{"compound": "AlMoO4", "space_group": "P-421m", "method": "r2SCAN+U", "magnetic moment [μB per formula unit]": 0.00}